| compound | symmetry | method | result |
|---|---|---|---|
| orthorhombic Mg3NbO4 | Cmmm | r2SCAN meta-GGA | unit cell volume (16 atoms) 156.8 Å³ |
| tetragonal ZrVGe | I4/mmm | r2SCAN meta-GGA | unit cell volume 205.8 Å³; number of formula units Z 4 |
| monoclinic KAl23O34 | Cm | HSE06 hybrid DFT | unit cell volume (116 atoms) 1234 Å³; volume per atom 10.64 Å³ |
| Ti2ZnN | P63/mmc | r2SCAN meta-GGA | unit cell volume 104.2 Å³; number of atoms in the cell 8 |
| orthorhombic Pd5CuSn2 | Pmm2 | DFT (PBE) | unit cell volume (Z = 1) 130.2 Å³; volume per atom 16.27 Å³ |
| tetragonal Au5Zn4Pb | P4/mmm | DFT (PBEsol) | unit cell volume 168.8 Å³; number of atoms in the cell 10 |
| γ-uranyl hydroxide | - | r2SCAN+rVV10 | unit cell volume (14 atoms) 175.6 Å³; volume per atom 12.54 Å³ |
| RbKPb2S3 | Cm | DFT-LDA | unit cell volume (14 atoms) 408.6 Å³ |
| cubic lithium arsenide | Fm-3m | PET-MAD-S 1.6 (machine-learned potential) | unit cell volume 229.1 Å³; number of formula units Z 4 |
| triclinic HfTi2VO8 | P-1 | SevenNet-l3i5 (machine-learned potential) | unit cell volume 133.2 Å³; number of atoms in the cell 12; volume per atom 11.10 Å³ |
| tetragonal LaAgOSe | P4/nmm | r2SCAN+D3(BJ) | unit cell volume 157.4 Å³; number of formula units Z 2 |
| rhombohedral strontium titanate | R3m | DFT (PBE) | unit cell volume (hexagonal axes) 185.0 Å³; number of atoms in the cell 15 |